First-principles data

Task: estimate the r2SCAN+U result for orthorhombic ScCrO4 [No. 35].
Answer: net moment per formula unit 1.00 μB

Task: estimate the r2SCAN+rVV10 result for monoclinic Pb5Se6 [No. 12].
Answer: magnetic moment per formula unit 0.00 μB

Task: estimate the DFT (r2SCAN) result for orthorhombic NiIrSi [No. 62].
Answer: magnetic moment 0.00 μB per formula unit

Q: What does DFT (r2SCAN) give for monoclinic PbCrF5 [No. 14]?
A: The net moment per formula unit is 0.00 μB.

Task: estimate the DFT (r2SCAN) result for Gd3NiSi2 [Pnma] (remark: the magnetic order is undecided).
Answer: net magnetic moment 22.30 μB per formula unit

Task: estimate the hybrid DFT (HSE06) result for orthorhombic potassium metaarsenate (KAsO3) [No. 20].
Answer: net magnetic moment per f.u. 0.00 μ_B

Task: estimate the DFT (r2SCAN) result for orthorhombic Li4GeSe4 [No. 42].
Answer: net magnetic moment 0.00 μB per formula unit

Q: What does DFT (r2SCAN) give for monoclinic Hf2Co3Zn2 [No. 12]?
A: The net moment per formula unit is 3.11 μB.

Task: estimate the DFT (r2SCAN) result for rhombohedral yttrium oxychloride.
Answer: total spin moment 0.00 μB/formula unit

Q: What does DFT (r2SCAN) give for Heusler Ni2ZrIn [No. 225]?
A: The total magnetic moment is 0.00 μB/formula unit.

Q: What does r2SCAN+U give for triclinic Ba2MgMo4(P2O7)4 [No. 1]?
A: The magnetic moment is 6.00 μB/formula unit.

Task: estimate the DFT (r2SCAN) result for hexagonal Sc2CAs [No. 194].
Answer: magnetic moment 0.00 μB per formula unit

Task: estimate the hybrid DFT (HSE06) result for cubic V2SiO4 [No. 227].
Answer: magnetic moment 0.00 μB/formula unit

Task: estimate the DFT-PBEsol result for Pd2PtH2 [Pbam].
Answer: total magnetic moment per formula unit 0.00 μB

Q: What does r2SCAN+rVV10 give for cubic PbMg6Se8 [No. 225]?
A: The magnetic moment per formula unit is 0.00 μB.

Q: What does DFT (r2SCAN) give for monoclinic Ti2MoN4 [No. 12]?
A: The net moment is 0.00 μB/formula unit.

Q: What does DFT (r2SCAN) give for stannite copper manganese tin sulfide?
A: The magnetic moment per formula unit is 0.00 μB.

Q: What does DFT (r2SCAN) give for tetragonal Th4SbTe3 [No. 123]?
A: The magnetic moment per formula unit is 0.00 μB.

Q: What does DFT (r2SCAN) give for Ba4SrIn2 [R-3m]?
A: The total spin moment is 0.60 μB per formula unit.

Q: What does WC give for orthorhombic TiNb2Co9 [No. 65]?
A: The magnetic moment is 0.00 μB per formula unit.

Q: What does DFT (r2SCAN) give for orthorhombic Ti4O3N2 [No. 71]?
A: The magnetic moment is 0.00 μB/formula unit.

Q: What does r2SCAN+rVV10 give for monoclinic NaCdBSe3 [No. 9]?
A: The magnetic moment is 0.00 μB per formula unit.

Q: What does DFT (r2SCAN) give for tetragonal Zr2CoCuSn2 [No. 115]?
A: The net moment is 0.00 μB/formula unit.

Task: estimate the DFT-PBEsol result for monoclinic Pt6Sn5 [No. 15].
Answer: magnetic moment per formula unit 0.00 μB